First-principles data

Formula	Symmetry	Functional	Result
Mn(VO)2(PO4)2·4H2O	I4/m, #87	r²SCAN+U	main component V_zz of the EFG tensor at Mn 3.28 ×10²¹ V/m²; quadrupole asymmetry parameter for manganese 0.00; Mn quadrupolar coupling magnitude 26.1 MHz; maximum manganese nuclear quadrupole resonance (NQR) frequency 7.84 MHz; main component V_zz of the EFG tensor at V 10.8 ×10²¹ V/m²; quadrupole asymmetry parameter for vanadium 0.00
K3LaBi2O6	P-3m1, #164	r2SCAN meta-GGA	main component V_zz of the EFG tensor at La -4.91 ×10²¹ V/m²; quadrupole asymmetry parameter for lanthanum 0.00; La quadrupolar coupling magnitude 24.4 MHz; maximum lanthanum nuclear quadrupole resonance (NQR) frequency 5.24 MHz; main component V_zz of the EFG tensor at Bi -55.0 ×10²¹ V/m²; quadrupole asymmetry parameter for bismuth 0.00
EuIrAl4Si2	P4/mmm, #123	r2SCAN meta-GGA	main component V_zz of the EFG tensor at Eu 6.23 ×10²¹ V/m²; quadrupole asymmetry parameter for europium 0.00; Eu quadrupolar coupling magnitude 136 MHz; maximum europium nuclear quadrupole resonance (NQR) frequency 40.8 MHz; main component V_zz of the EFG tensor at Al 2.94 ×10²¹ V/m²; quadrupole asymmetry parameter for aluminum 0.87
YZr2InN	P4/mmm, #123	r2SCAN meta-GGA	main component V_zz of the EFG tensor at Y -9.60 ×10²¹ V/m²; quadrupole asymmetry parameter for yttrium 0.00; main component V_zz of the EFG tensor at Zr -18.2 ×10²¹ V/m²; quadrupole asymmetry parameter for zirconium 0.33; Zr quadrupolar coupling magnitude 77.4 MHz; maximum zirconium nuclear quadrupole resonance (NQR) frequency 22.7 MHz